{"formula": "As2OSe2", "sg": "C2/m", "xc": "HSE06+D3(BJ)", "electron band mass [mₑ]": 0.59}
{"formula": "C6H10MnN8O", "sg": "P-1", "xc": "r2SCAN+rVV10", "electron band mass [mₑ]": 4.20}
{"formula": "Fr3IO6Rb2", "sg": "C2/m", "xc": "r2SCAN", "electron band mass [mₑ]": 0.35}
{"formula": "O3SnZn", "sg": "C2/m", "xc": "LDA", "electron band mass [mₑ]": 0.17}
{"formula": "Ba2O9SrW2", "sg": "R-3m", "xc": "LDA", "electron band mass [mₑ]": 0.87}
{"formula": "HMoO2", "sg": "P21/m", "xc": "r2SCAN+U+rVV10", "electron band mass [mₑ]": 1.50}
{"formula": "C4H12N2NiO6S2", "sg": "P21/c", "xc": "r2SCAN+rVV10", "electron band mass [mₑ]": 31.00}
{"formula": "Ag5Cl6Li", "sg": "C2/m", "xc": "r2SCAN", "electron band mass [mₑ]": 0.32}
{"formula": "NpO6Rb6", "sg": "R-3", "xc": "r2SCAN", "electron band mass [mₑ]": 1.40}
{"formula": "C4O2S4", "sg": "P21/c", "case": "pressure: 1.5 GPa", "xc": "HSE06+D3", "electron band mass [mₑ]": 2.06}
{"formula": "BCuF4", "sg": "P21/c", "xc": "r2SCAN", "electron band mass [mₑ]": 1.20}
{"formula": "LiMgFeO3", "sg": "Imm2", "case": "+1.5% uniaxial strain along [001], other dimensions held", "xc": "PBEsol", "remark": "doubtful: it relaxed to a cell whose proportions differ from the given one's by over 8%", "electron band mass [mₑ]": 2.81}
{"formula": "Rb3AcPu2O9", "sg": "P-3m1", "xc": "r2SCAN", "electron band mass [mₑ]": 14.00}
{"formula": "BaGeSe3", "sg": "C2/m", "xc": "r2SCAN+rVV10", "electron band mass [mₑ]": 0.77}
{"formula": "C18H13ClN2O2", "sg": "P-1", "xc": "r2SCAN+rVV10", "electron band mass [mₑ]": 2.70}
{"formula": "Al5GaTe6", "sg": "Cm", "xc": "LDA", "remark": "doubtful", "electron band mass [mₑ]": 0.22}